Calculated properties

Q: What does r2SCAN+U+rVV10 give for Cs2 Cu1 I6 Mn1 (space group I4/mmm)?
A: The energy above the hull (EAH) is 44 meV atom⁻¹, the ρ_calc is 5.05 g/cm^3 and the E_form (SOC) is -0.992 eV/atom.

Q: What does r2SCAN+rVV10 give for C₁₅H₁₃FN₂O (space group P2₁)?
A: The energy above the hull (EAH) is 224 meV atom⁻¹, the atomization energy per atom is 5.12 eV/atom and the ρ_calc is 1.40 g/cm^3.

Task: estimate the DFT-r2SCAN result for O8 P2 Rh1 Sr1 (space group C2/m).
Answer: energy above the hull (EAH) 28 meV atom⁻¹, atomization energy per atom 5.32 eV/atom and ρ_calc 4.16 g/cm^3

Task: estimate the r2SCAN+rVV10 result for Fr1 K1 Te5 (space group Cm).
Answer: energy above the hull (EAH) 19 meV atom⁻¹, ρ_calc 5.30 g/cm^3 and E_form (SOC) -0.613 eV/atom

Q: What does r2SCAN+rVV10 give for C₁₃H₈N₂O₅ (space group Fdd2)?
A: The energy above the hull (EAH) is 473 meV atom⁻¹, the atomization energy per atom is 5.19 eV/atom and the ρ_calc is 1.58 g/cm^3.

Task: estimate the DFT-r2SCAN result for F7 K1 Rb5 (space group Cmcm).
Answer: energy above the hull (EAH) 44 meV atom⁻¹, atomization energy per atom 3.47 eV/atom and ρ_calc 3.47 g/cm^3

Task: estimate the r2SCAN+rVV10 result for Hg1 I2 Pb2 S2 (space group C2/m).
Answer: energy above the hull (EAH) 0.0 meV atom⁻¹, atomization energy per atom 2.87 eV/atom, ρ_calc 6.93 g/cm^3 and E_form (SOC) -0.510 eV/atom

Q: What does DFT-r2SCAN give for Sr2CuCrO3S (space group P4/nmm)?
A: The energy above the hull (EAH) is 25 meV atom⁻¹, the atomization energy per atom is 5.10 eV/atom and the ρ_calc is 5.27 g/cm^3.